Simulation summary

Ti3Te4Se2 (P3m1) / r2SCAN+rVV10 / shear modulus: 20.7 GPa / Young's modulus: 51.1 GPa / Poisson ratio: 0.23 / density: 5.83 g/cm³ / hydrostatic bulk modulus: 28.3 GPa / universal anisotropy index: 1.7
Mg3Pd12In (P4/mmm, #123) / DFT (r2SCAN) / shear modulus: 42.0 GPa / Young's modulus: 115 GPa / Poisson ratio: 0.37 / density: 9.88 g/cm³ / hydrostatic bulk modulus: 148 GPa / universal anisotropy index: 1.8
Co3IrPd4 (P4mm) / DFT (r2SCAN) / shear modulus: 80 GPa / Young's modulus: 212 GPa
Nb6AuIn (Pm-3, #200) / DFT (r2SCAN) / shear modulus: 47.6 GPa / Young's modulus: 131 GPa / Poisson ratio: 0.38 / density: 9.93 g/cm³ / hydrostatic bulk modulus: 178 GPa / universal anisotropy index: 1.4
LaMgPd2 (Pmmn, #59) / DFT (r2SCAN) / shear modulus: 18.8 GPa / Young's modulus: 51.7 GPa / Poisson ratio: 0.38 / density: 7.14 g/cm³ / hydrostatic bulk modulus: 69.9 GPa / universal anisotropy index: 3.3
indium(III) selenide (I4_1/amd, #141) / r2SCAN+rVV10 / shear modulus: 16 GPa / Young's modulus: 44 GPa
zirconium sesquioxide (Pnma, #62) / DFT (r2SCAN) / shear modulus: 138 GPa / Young's modulus: 345 GPa / Poisson ratio: 0.25 / density: 6.86 g/cm³ / hydrostatic bulk modulus: 224 GPa / universal anisotropy index: 0.19
KMn2O4 (P-1, #2) / r2SCAN+U / shear modulus: 45.4 GPa / Young's modulus: 115 GPa / Poisson ratio: 0.27 / density: 3.74 g/cm³ / hydrostatic bulk modulus: 78.7 GPa / universal anisotropy index: 2.3
Sr4PdIn3 (Pmm2, #25) / DFT (r2SCAN) / shear modulus: 14.8 GPa / Young's modulus: 38.1 GPa / Poisson ratio: 0.29 / density: 4.89 g/cm³ / hydrostatic bulk modulus: 28.9 GPa / universal anisotropy index: 0.71
LaMn2B2 (I4/mmm, #139) / DFT (r2SCAN) / shear modulus: 61.0 GPa / Young's modulus: 156 GPa / Poisson ratio: 0.28 / density: 6.17 g/cm³ / hydrostatic bulk modulus: 114 GPa / universal anisotropy index: 0.37
Y4Cu3Au (Pmm2, #25) / DFT (r2SCAN) / shear modulus: 16.0 GPa / Young's modulus: 44.8 GPa / Poisson ratio: 0.40 / density: 6.95 g/cm³ / hydrostatic bulk modulus: 74.6 GPa / universal anisotropy index: 4.6
Cs2Na2IrO4 (C2/m, #12) / DFT (r2SCAN) / shear modulus: 16.0 GPa / Young's modulus: 43.3 GPa / Poisson ratio: 0.35 / density: 5.73 g/cm³ / hydrostatic bulk modulus: 48.1 GPa / universal anisotropy index: 4.9
Pa3SnN4 (P4/mmm) / DFT (r2SCAN) / shear modulus: 62 GPa / Young's modulus: 160 GPa
BiMg2FeO6 (R3) / r2SCAN+U / shear modulus: 79 GPa / Young's modulus: 201 GPa
bismuth manganese oxynitrate (P312, #149) / r2SCAN+U+rVV10 / shear modulus: 40.8 GPa / Young's modulus: 108 GPa / Poisson ratio: 0.32 / density: 6.58 g/cm³ / hydrostatic bulk modulus: 93.4 GPa / universal anisotropy index: 2.3
SrRhPtSn2 (P4/nmm, #129) / DFT (r2SCAN) / shear modulus: 36 GPa / Young's modulus: 98 GPa